{"formula": "GaInCuNaTe4", "sg": "#82", "xc": "PET-OMAD-S (machine-learned potential)", "volume [Å³ per atom]": 31.6}
{"formula": "Al5NiCo2", "sg": "#166", "case": "at 4.5 GPa", "xc": "MEAM (force field)", "volume [Å³ per atom]": 13.7}
{"formula": "CuRuYGe2", "sg": "#119", "xc": "r²SCAN", "volume [Å³ per atom]": 17.1}
{"formula": "Ti2NaN3", "sg": "#164", "xc": "r²SCAN", "volume [Å³ per atom]": 10.6}